CdZn₂S₃ in No. 119 / LDA / mean electron effective mass 0.14 electron masses